Simulation summary

Formula	Space group	Functional	Total spin moment per formula unit [μB]
ScMnNi2	P4/mmm	r2SCAN	4.38
K2SrCu	Cmcm	r2SCAN	0.00